Computed values

r2SCAN meta-GGA run on Pd5PtSn2 (space group #55) finished: mean Bader basin volume (Pd) = 16.0 Å³, mean Bader basin volume (Pt) = 18.5 Å³, mean Bader basin volume (Sn) = 15.1 Å³
r2SCAN meta-GGA run on AlHf5Ru6 (space group #71) finished: mean Bader basin volume (Hf) = 12.5 Å³, mean Bader basin volume (Ru) = 20.8 Å³, mean Bader basin volume (Al) = 8.1 Å³
r2SCAN meta-GGA run on BaZnAl (space group P-6m2) finished: mean Bader basin volume (Ba) = 31.2 Å³, mean Bader basin volume (Zn) = 31.8 Å³, mean Bader basin volume (Al) = 26.9 Å³
r2SCAN meta-GGA run on Pb3P6O6N8 (space group P-3) finished: mean Bader basin volume (Pb) = 21.1 Å³, mean Bader basin volume (P) = 3.2 Å³, mean Bader basin volume (O) = 14.4 Å³, mean Bader basin volume (N) = 14.5 Å³
r2SCAN meta-GGA run on Ag2Ga5Zn5 (space group #12) finished: mean Bader basin volume (Ag) = 18.9 Å³, mean Bader basin volume (Zn) = 14.9 Å³, mean Bader basin volume (Ga) = 17.5 Å³
r2SCAN meta-GGA run on AgNiY2 (space group #123) finished: mean Bader basin volume (Y) = 16.5 Å³, mean Bader basin volume (Ni) = 24.4 Å³, mean Bader basin volume (Ag) = 28.4 Å³
r2SCAN meta-GGA run on MgPd4Pt (space group #65) finished: mean Bader basin volume (Mg) = 5.1 Å³, mean Bader basin volume (Pd) = 16.3 Å³, mean Bader basin volume (Pt) = 20.2 Å³
r2SCAN meta-GGA run on Ca8CuZn2 (space group #8) finished: mean Bader basin volume (Ca) = 23.1 Å³, mean Bader basin volume (Cu) = 58.2 Å³, mean Bader basin volume (Zn) = 61.5 Å³
r2SCAN+rVV10 run on CdH4Hg3 (space group #71) finished: mean Bader basin volume (Hg) = 35.7 Å³, mean Bader basin volume (Cd) = 25.9 Å³, mean Bader basin volume (H) = 10.0 Å³
r2SCAN meta-GGA run on F8HgNa2Pd (space group #10) finished: mean Bader basin volume (Na) = 8.3 Å³, mean Bader basin volume (Hg) = 21.1 Å³, mean Bader basin volume (Pd) = 10.3 Å³, mean Bader basin volume (F) = 15.7 Å³
r2SCAN meta-GGA run on B4Co4La (space group #86) finished: mean Bader basin volume (La) = 18.1 Å³, mean Bader basin volume (Co) = 10.6 Å³, mean Bader basin volume (B) = 8.6 Å³
r2SCAN+rVV10 run on InLaS2 (space group #194) finished: mean Bader basin volume (La) = 21.2 Å³, mean Bader basin volume (In) = 30.4 Å³, mean Bader basin volume (S) = 31.3 Å³
r2SCAN meta-GGA run on Nb5Ta2W5 (space group #12) finished: mean Bader basin volume (Ta) = 17.0 Å³, mean Bader basin volume (Nb) = 15.3 Å³, mean Bader basin volume (W) = 18.8 Å³
r2SCAN+U run on AlCrGa2O6 (space group #146) finished: mean Bader basin volume (Ga) = 7.1 Å³, mean Bader basin volume (Al) = 3.2 Å³, mean Bader basin volume (Cr) = 7.6 Å³, mean Bader basin volume (O) = 11.5 Å³
r2SCAN meta-GGA run on Ag2GeS3 (space group #44) finished: mean Bader basin volume (Ag) = 21.8 Å³, mean Bader basin volume (Ge) = 13.7 Å³, mean Bader basin volume (S) = 25.4 Å³
r2SCAN meta-GGA run on Al9MgPt2 (space group #141) finished: mean Bader basin volume (Mg) = 8.6 Å³, mean Bader basin volume (Pt) = 36.7 Å³, mean Bader basin volume (Al) = 13.1 Å³
r2SCAN+rVV10 run on C13H16N2S (space group P-1) finished: mean Bader basin volume (C) = 10.1 Å³, mean Bader basin volume (H) = 6.6 Å³, mean Bader basin volume (N) = 12.1 Å³, mean Bader basin volume (S) = 31.0 Å³
r2SCAN meta-GGA run on Sr4InSi (space group C2/c) finished: mean Bader basin volume (Sr) = 26.3 Å³, mean Bader basin volume (In) = 80.9 Å³, mean Bader basin volume (Si) = 44.0 Å³
r2SCAN meta-GGA run on Ca4Ag2Zn (space group R-3m) finished: mean Bader basin volume (Ca) = 17.3 Å³, mean Bader basin volume (Ag) = 47.5 Å³, mean Bader basin volume (Zn) = 32.6 Å³
r2SCAN meta-GGA run on CrN3U2 (space group #71) finished: mean Bader basin volume (Cr) = 10.9 Å³, mean Bader basin volume (U) = 16.9 Å³, mean Bader basin volume (N) = 11.1 Å³
r2SCAN meta-GGA run on AgLaOS (space group #100) finished: mean Bader basin volume (Ag) = 18.6 Å³, mean Bader basin volume (La) = 19.5 Å³, mean Bader basin volume (O) = 13.0 Å³, mean Bader basin volume (S) = 24.9 Å³
r2SCAN meta-GGA run on Sc2Ag4Zn5 (space group Fmmm) finished: mean Bader basin volume (Sc) = 12.9 Å³, mean Bader basin volume (Ag) = 22.0 Å³, mean Bader basin volume (Zn) = 16.9 Å³
r2SCAN meta-GGA run on N4TaTi3 (space group #221) finished: mean Bader basin volume (Ti) = 7.9 Å³, mean Bader basin volume (Ta) = 10.3 Å³, mean Bader basin volume (N) = 11.1 Å³
r2SCAN meta-GGA run on Hf4WZn3 (space group #123) finished: mean Bader basin volume (Hf) = 16.0 Å³, mean Bader basin volume (W) = 23.1 Å³, mean Bader basin volume (Zn) = 19.0 Å³